Simulation summary

Within PBEsol, Ag3Cu [Pm-3m] is found to have a unit cell volume (4 atoms) of 61.57 Å³. AlB2-type tantalum diboride was studied in r²SCAN, where its unit cell volume (Z = 1) equals 27.43 Å³. Within PBE+U, TlInVO$_{4}$ [#164] is found to have a unit cell volume of 239.4 Å³ and a number of atoms in the cell of 14. Within PBE, ordered Sn$_{0.625}$Si$_{0.375}$ [#215] is found to have a unit cell volume (8 atoms) of 239.8 Å³.